Simulation summary

With MS1, we obtain for Al6NP4As (space group P3m1) (at 8 GPa) an optical transition energy (median) of 5.732 eV.

With HSE06, we obtain for a complex of C-site Cl and a C vacancy (Cl$_{\mathrm{C}}$–V$_{\mathrm{C}}$) in 4H-silicon carbide (space group P6$_{3}$mc, hexagonal) (remark: Cl_C–v_C(+4) may not be converged) a pair binding energy (positive = bound) for Cl$_{\mathrm{C}}$ (q = +3) + V$_{\mathrm{C}}$ (q = +1) ⇌ (Cl$_{\mathrm{C}}$–V$_{\mathrm{C}}$) (q = +4) of -0.27 eV.

With r²SCAN+rVV10, we obtain for Br8 In3 Sn1 Tl3 (space group R$\bar{3}$m, rhombohedral) a V$_{zz}$(Tl) of 4.17 ×10²¹ V/m², a η$_{Q}$(Tl) of 0.51, a V$_{zz}$(In) of 1.59 ×10²¹ V/m², a η$_{Q}$(In) of 0.47, a magnitude of the In quadrupole coupling constant of 29.6 MHz and a highest zero-field quadrupole resonance frequency of the In nuclei of 4.85 MHz.

With r²SCAN + spin-orbit coupling, we obtain for hole transport in As2 Ba1 O6 (space group C2/c, monoclinic) a Seebeck coefficient at room temperature and a carrier concentration of 1e+18 cm⁻³ of 670 uV/K, a Seebeck coefficient at room temperature and a carrier concentration of 1e+19 cm⁻³ of 471 uV/K, a Seebeck coefficient at room temperature and a carrier concentration of 1e+20 cm⁻³ of 274 uV/K and a Seebeck coefficient at room temperature and a carrier concentration of 1e+21 cm⁻³ of 90 uV/K.

Calculations on a (100) film of RbCuF3 (about 12 Å thick, with Cl for the outermost F) with PBEsol yield an average nearest-neighbour interatomic distance of 2.127 Å, a geometric thickness (center to center of the outermost atoms) of 12.48 Å and a first-neighbor distance from a substitutional site to the film's host atoms of 2.138 Å.

Calculations on Br9 Li1 Mn2 Tl3 (space group P$\bar{3}$m1, trigonal) with r²SCAN+U+rVV10 yield an atomic volume of 28 A^3/atom.

Calculations on Zr2SbN (space group P63/mmc) with r²SCAN yield a net spin moment of 0.0 μB/atom.

With r²SCAN, we obtain for La$_{2}$Si$_{2}$O$_{7}$ (lanthanum disilicate) (space group P1, triclinic) (300 K) a phononic part of the thermal conductivity for heat flow along the crystallographic a axis of 2.4 W/(m K), a lattice contribution to the b-axis thermal conductivity of 2.0 W/(m K) and a lattice thermal conductivity along [001] of 1.8 W/(m K).

Calculations on La2Pd6Ga (space group R-3m) with r²SCAN yield a Drude plasma energy ħΩ_p of 3.81 eV, a root-mean-square Fermi velocity of 5.43 ×10⁵ m/s, a product of electrical resistivity ρ and carrier mean free path λ of 19.8 ×10⁻¹⁶ Ω m², a lowest plasma frequency ω$_{p}$ of 3.24 eV, a largest principal value of ω$_{p}$ of 4.75 eV and a resistivity scaling figure of merit ρλ for the best axis of 13.7 ×10⁻¹⁶ Ω m².

With r²SCAN + spin-orbit coupling, we obtain for ThRh2B2C (space group I4/mmm) (remark: The undoped crystal's own electrons and holes change the coefficient by 10 μV/K or more up to 10²¹ per cm³ at 300 K, up to 10²¹ at 600 K and up to 10²¹ at 900 K, and the second set's often at heavier doping and lower temperature too. Those values, of which some even have their sign reversed, hang on the overlap, and on giving electrons and holes the same relaxation time. r2SCAN can close a real gap) an intrinsic σ/τ along the a axis at room temperature of 340 ×10¹⁸ per Ω m s, an intrinsic σ/τ along the a axis at 600 K of 350 ×10¹⁸ per Ω m s, an intrinsic σ/τ along the a axis at 900 K of 350 ×10¹⁸ per Ω m s, an undoped conductivity σ along lattice vector c divided by scattering time τ at room temperature of 460 ×10¹⁸ per Ω m s, an undoped conductivity σ along lattice vector c divided by scattering time τ at 600 K of 460 ×10¹⁸ per Ω m s and an undoped conductivity σ along lattice vector c divided by scattering time τ at 900 K of 460 ×10¹⁸ per Ω m s.

Calculations on LuScO4 (space group Cm) (on the lattice of LuYO4) with PBEsol yield an average nearest-neighbour interatomic distance of 1.950 Å and an average distance from the Sc site to its 7 nearest neighbors of 2.260 Å.

Calculations on a neutral O vacancy (V$_{\mathrm{O}}$) (next to 1 Li and 2 Ti) in Li1 O6 Sc1 Ti2 (space group Pmc2$_{1}$, orthorhombic) (40 atoms per supercell) with HSE06 yield an average outward movement of the atoms coordinating the defect site of 0.029 Å and a largest atomic shift in the host crystal of 0.084 Å.